GGA-PBEsol run on Zn3MnO4 [Pm-3m] finished: unit cell volume = 79.92 Å³, number of atoms in the cell = 8
r2SCAN meta-GGA run on LaCu2GaSn [No. 129] finished: unit cell volume = 198.6 Å³, number of atoms in the cell = 10
GGA-PBE run on ordered Hf0.5Ti0.5O2 [No. 11] finished: unit cell volume = 129.9 Å³, number of atoms in the cell = 12, volume per atom = 10.83 Å³
r2SCAN meta-GGA run on MgSc5Cu4Ni2 [No. 8] finished: unit cell volume (24 atoms) = 390.1 Å³
r2SCAN+rVV10 run on NiBi6Cl [No. 12] finished: unit cell volume (32 atoms) = 992.3 Å³
GGA-PBE run on Ta2GeSe [No. 44] finished: unit cell volume = 141.9 Å³, number of formula units Z = 2
DFT-LDA run on Sr2SnTiO6 [No. 123] finished: unit cell volume = 123.7 Å³, number of atoms in the cell = 10
GGA-PBE run on Sc3Mn2Sb3 [No. 193] finished: unit cell volume = 331.5 Å³, number of formula units Z = 2, volume per atom = 20.72 Å³
GGA-PBE run on LaCo10Ga3 [No. 42] finished: unit cell volume (112 atoms) = 1488 Å³
r2SCAN meta-GGA run on In3AlPAs3 [No. 8] finished: unit cell volume = 420.4 Å³, number of formula units Z = 2
PBE+D3(BJ) run on W2Se [No. 129] finished: unit cell volume (Z = 2) = 103.3 Å³, volume per atom = 17.22 Å³
MACE-MPA-0 (machine-learned potential) run on Zr2PdNi3In2 [No. 115] finished: unit cell volume (Z = 1) = 132.7 Å³
r2SCAN+rVV10 run on Tl4SeS [C2/m] finished: unit cell volume (12 atoms) = 369.0 Å³
GGA-PBE run on NiPd [No. 166] finished: unit cell volume (hexagonal axes) = 80.02 Å³, number of formula units Z = 3
r2SCAN meta-GGA run on ordered Sn0.25Ge0.75 [No. 115] finished: unit cell volume (4 atoms) = 103.1 Å³
r2SCAN+rVV10 run on YAsTe [No. 62] finished: unit cell volume (12 atoms) = 301.3 Å³
GGA-PBEsol run on SrZn2PSb [P3m1] finished: unit cell volume = 115.7 Å³, number of atoms in the cell = 5
rigid-ion Morse (force field) run on TiSiO4 [No. 109] finished: unit cell volume = 226.2 Å³, number of atoms in the cell = 24
r2SCAN+U run on orthorhombic perovskite NaMnF3 finished: unit cell volume (Z = 4) = 252.6 Å³
GGA-PBEsol run on Mg2MoC2F [No. 187] finished: unit cell volume = 72.78 Å³, number of formula units Z = 1
PET-OMat-S (machine-learned potential) run on Ge4SeTe3 [No. 13] finished: unit cell volume = 433.9 Å³, number of formula units Z = 2
HSE06 hybrid DFT run on PbNb2O6 [No. 12] finished: unit cell volume = 267.6 Å³, number of formula units Z = 2
r2SCAN meta-GGA run on K4Nb3SbO12 [No. 8] finished: unit cell volume = 508.0 Å³, number of atoms in the cell = 40
r2SCAN meta-GGA run on YGa5N6 [No. 164] finished: unit cell volume (12 atoms) = 123.3 Å³, volume per atom = 10.28 Å³
CHGNet 0.3.0 (machine-learned potential) run on CrVF6 [No. 148] finished: unit cell volume (hexagonal axes, 24 atoms) = 314.3 Å³, volume per atom = 13.09 Å³
GGA-PBEsol run on TaVW6 [Cmmm] finished: unit cell volume (16 atoms) = 248.8 Å³
r2SCAN meta-GGA run on Na2La2Mn2AlO10 [No. 107] finished: unit cell volume = 378.4 Å³, number of formula units Z = 2
PET-OMat-S (machine-learned potential) run on Zr8Al4CN3 [No. 164] finished: unit cell volume = 268.5 Å³, number of atoms in the cell = 16
r2SCAN meta-GGA run on CaB4S7 [Pmn21] finished: unit cell volume (24 atoms) = 379.4 Å³
r2SCAN meta-GGA run on CaMgIn2 [No. 225] finished: unit cell volume = 403.7 Å³, number of atoms in the cell = 16, volume per atom = 25.23 Å³
r2SCAN meta-GGA run on RaBaGe [F-43m] finished: unit cell volume (12 atoms) = 538.6 Å³
PET-MAD-S 1.6 (machine-learned potential) run on SrSn2As2 [No. 166] finished: unit cell volume (hexagonal axes) = 422.5 Å³, number of formula units Z = 3